Computed values

## VBi3Tl3S8 (R-3m, rhombohedral)
r²SCAN+rVV10 results
volume: 26.5 Å³ per atom

## Cr2CuS4 (I41/amd, tetragonal), (001) biaxial strain, ε = +2%
GGA-PBEsol results
lattice constant a: 6.847 Å
lattice constant c: 9.876 Å
density: 4.246 g/cm³
mean distance to the nearest neighbour: 2.274 Å
shortest distance from S to its first shell of neighbours: 2.244 Å
longest distance from S to its first shell of neighbours: 2.371 Å

## Bi2Mg (I4122, tetragonal)
DFT-LDA results
energy of formation: -0.08 eV per atom

## KTlTcBr6 (P-31c)
r²SCAN+rVV10 results
energy above hull: 90 meV/atom
cohesive energy: 3.04 eV/atom
density: 4.40 g/cm³
formation energy with spin-orbit coupling: -0.932 eV/atom